Simulation summary

1. Ag₆SiO₈Se (I4₁/amd, No. 141), substitutional Cl impurity at the O site, 16h position, fractional coordinates 0, 0.06, 0.82, at the chemical potentials of the compound's decomposition products: r2SCAN with HSE06 band edges (remark: further charges may be stable) E_form at the VBM (q = +1) 1.81 eV, E_form at the VBM (q = 0) 2.47 eV